{"formula": "Sr6YMn(BO3)6", "sg": "P-1", "case": "at 600 K", "xc": "r²SCAN+U", "lattice thermal conductivity within one 100 nm grain (a) [W/(m K)]": 1.2, "lattice thermal conductivity within one 100 nm grain (b) [W/(m K)]": 1.2, "lattice thermal conductivity within one 100 nm grain (c) [W/(m K)]": 1.1}
{"formula": "Ca3IrO6 (calcium iridium oxide)", "sg": "P21/c", "case": "at 600 K", "xc": "r2SCAN meta-GGA", "lattice thermal conductivity within one 100 nm grain (a) [W/(m K)]": 1.5, "lattice thermal conductivity within one 100 nm grain (b) [W/(m K)]": 1.7, "lattice thermal conductivity within one 100 nm grain (c) [W/(m K)]": 1.6}
{"formula": "Sr3CdIrO6 (strontium cadmium iridium oxide)", "sg": "R-3c", "case": "at 300 K", "xc": "r2SCAN meta-GGA", "lattice thermal conductivity within one 100 nm grain (a) [W/(m K)]": 2.6, "lattice thermal conductivity within one 100 nm grain (b) [W/(m K)]": 2.6, "lattice thermal conductivity within one 100 nm grain (c) [W/(m K)]": 4.1}
{"formula": "GeO", "sg": "P212121", "case": "at 600 K", "xc": "r2SCAN meta-GGA", "lattice thermal conductivity within one 100 nm grain (a) [W/(m K)]": 1.3, "lattice thermal conductivity within one 100 nm grain (b) [W/(m K)]": 1.2, "lattice thermal conductivity within one 100 nm grain (c) [W/(m K)]": 1.4}
{"formula": "YAsS3", "sg": "Ama2", "case": "at 300 K", "xc": "r²SCAN+rVV10", "lattice thermal conductivity within one 100 nm grain (a) [W/(m K)]": 1.1, "lattice thermal conductivity within one 100 nm grain (b) [W/(m K)]": 1.1, "lattice thermal conductivity within one 100 nm grain (c) [W/(m K)]": 0.82}
{"formula": "NiCo(TeO3)2", "sg": "C2", "case": "at 600 K", "xc": "r²SCAN+U", "lattice thermal conductivity within one 100 nm grain (a) [W/(m K)]": 1.6, "lattice thermal conductivity within one 100 nm grain (b) [W/(m K)]": 0.83, "lattice thermal conductivity within one 100 nm grain (c) [W/(m K)]": 1.2}
{"formula": "Rb2AgPS4", "sg": "P-1", "case": "at 300 K", "xc": "r²SCAN+rVV10", "lattice thermal conductivity within one 100 nm grain (a) [W/(m K)]": 0.48, "lattice thermal conductivity within one 100 nm grain (b) [W/(m K)]": 0.46, "lattice thermal conductivity within one 100 nm grain (c) [W/(m K)]": 0.39}
{"formula": "Gd2OSe2", "sg": "Pnma", "case": "at 300 K", "xc": "r2SCAN meta-GGA", "lattice thermal conductivity within one 100 nm grain (a) [W/(m K)]": 0.82, "lattice thermal conductivity within one 100 nm grain (b) [W/(m K)]": 3.7, "lattice thermal conductivity within one 100 nm grain (c) [W/(m K)]": 1.7}